Task: estimate the r2SCAN+rVV10 result for Immm Ti3B4(001) on F-43m CdSe(110).
Answer: shortest distance across 2.61 Å and interface dipole -0.688 eV

Task: estimate the r2SCAN+rVV10 result for Fm-3m Rh(111) on top of P-6m2 InSe(0001).
Answer: shortest distance across 2.42 Å and interface dipole 0.58 eV

Q: What does r2SCAN+rVV10 give for Fm-3m VH2(111) on top of P-3m1 Mg3Nb6O11(0001)?
A: The shortest distance across is 2.01 Å and the interface dipole is 1.17 eV.

Task: estimate the r2SCAN+rVV10 result for I-42d SiO2(100) on top of I4/mmm Ba4As2O(001).
Answer: shortest distance across 2.32 Å

Q: What does r2SCAN+rVV10 give for I-42d CuInS2(110) on top of P6222 CrSi2(10-10)?
A: The shortest distance across is 2.13 Å.

Q: What does r2SCAN+rVV10 give for F-43m CdTe(100) on top of P43212 Y2Ge2O7(001)?
A: The shortest distance across is 2.19 Å.

Task: estimate the r2SCAN+rVV10 result for Fm-3m YP(100) on top of P41212 SiO2(001).
Answer: shortest distance across 2.08 Å

Task: estimate the r2SCAN+rVV10 result for P63/mmc Ru(10-10) on top of F-43m AlSb(110).
Answer: shortest distance across 2.43 Å and interface dipole 0.574 eV

Q: What does r2SCAN+rVV10 give for C2/m CuAl(001) on top of P4/nmm SrHCl(001)?
A: The shortest distance across is 2.42 Å and the interface dipole is 0.66 eV.

Task: estimate the r2SCAN+rVV10 result for P4/mmm FeNi(001) on top of P4mm BaTiO3(100).
Answer: shortest distance across 1.95 Å and interface dipole 0.05 eV

Q: What does r2SCAN+rVV10 give for I4/mmm TaNi2(001) on top of R-3m Bi4Te3(01-15)?
A: The shortest distance across is 2.49 Å and the interface dipole is 1.10 eV.

Q: What does r2SCAN+rVV10 give for F-43m CuI(110) on top of Fd-3m Si(100), lattice match 3?
A: The shortest distance across is 2.21 Å and the interface dipole is -0.163 eV.

Task: estimate the r2SCAN+rVV10 result for Im-3m V(100) on top of P3121 Te(10-10).
Answer: shortest distance across 2.62 Å and interface dipole -0.74 eV

Task: estimate the r2SCAN+rVV10 result for P63/mmc Nd(0001) on top of I-42d SiO2(101).
Answer: shortest distance across 2.43 Å and interface dipole -0.68 eV

Q: What does r2SCAN+rVV10 give for Fd-3m ZrMo2(111) on Pnnm In4Te3(010), fit 2?
A: The shortest distance across is 2.67 Å and the interface dipole is -0.495 eV.

Task: estimate the r2SCAN+rVV10 result for P3121 Se(10-10) on top of P3221 SiO2(10-10).
Answer: shortest distance across 1.93 Å